Simulation summary

We ran r2SCAN+rVV10 on Ni1 S6 Ta2 (space group C2/m) and found that its sunlight absorbed by an opaque piece is 67 %, its daylight through a 10 nm film is 45 %, its width of hyperbolic range is 0.00 eV and its mean interband ε2 from 800 to 2500 nm is 5.1.

When Cm InGa3N4(010) [wurtzite (11-20)] on P-3m1 MgBe2N2(0001) is calculated with r2SCAN+rVV10, the work of separation is 1.67 J/m², the shortest distance across is 1.65 Å and the interface dipole is 0.88 eV.

We ran r2SCAN on O1 S1 Sr1 Zn1 (space group Pca21) and found that its field gradient Vzz (S) is 4.76 ×10²¹ V/m², its field gradient's asymmetry (S) is 0.41, its quadrupole coupling size (S) is 7.98 MHz and its highest NQR line (S) is 4.10 MHz.

When Ba2 O6 Ru1 Sr1 (space group I4/m) (biaxially strained by -1% in the (001) plane) is calculated with HSE06 (remark: not the ground state; doubtful), the computed band gap is 0.72 eV.

We ran r2SCAN on In1 Zn1 (space group P21/m) and found that its field gradient Vzz (Zn) is 2.81 ×10²¹ V/m², its field gradient's asymmetry (Zn) is 0.46, its quadrupole coupling size (Zn) is 8.30 MHz, its highest NQR line (Zn) is 2.40 MHz, its field gradient Vzz (In) is -8.80 ×10²¹ V/m² and its field gradient's asymmetry (In) is 0.59.

When Y8As3PS4 (space group R-3m) is calculated with r2SCAN, the bulk modulus is 89 GPa.

We ran HSE06 on KBiZn2Cl8 (space group R-3) and found that its computed band gap is 4.49 eV.

We ran r2SCAN on Ba1 Cu1 O4 (space group P-1) (temp. 300 K) and found that its frequency below which heat is carried (50%) is 38 cm-1 and its frequency below which heat is carried (90%) is 101 cm-1.

When F6 Hf1 Mg1 (space group R-3) is calculated with HSE06, the elastic constant C33 is 104.3 GPa, the elastic constant C44 is 62.12 GPa, the Poisson's ratio (Hill average) is 0.273, the longitudinal speed of sound in a polycrystal is 5.464 km/s, the transverse speed of sound in a polycrystal is 3.052 km/s and the elastic Debye temperature is 402.7 K.

We ran r2SCAN on NaGdO2 (space group I41/amd) and found that its energy above hull is 0.0 meV/atom, its cohesive energy is 5.65 eV/atom and its density is 6.22 g/cm³.

We ran r2SCAN on Fe4 Ti1 Y1 (space group F-43m) and found that its reflectance (450 nm) is 56 %, its reflectance (550 nm) is 57 %, its reflectance (633 nm) is 66 % and its reflectance (650 nm) is 66 %.

We ran r2SCAN+rVV10 with HSE06 band edges on fluorine replacing tellurium in Ca5 Mg1 Te6 (space group C2/m) (4i site at (0.26, 0, 0.74)) and found that its emission width at 300 K (hole capture at charge 0) is 0.46 eV.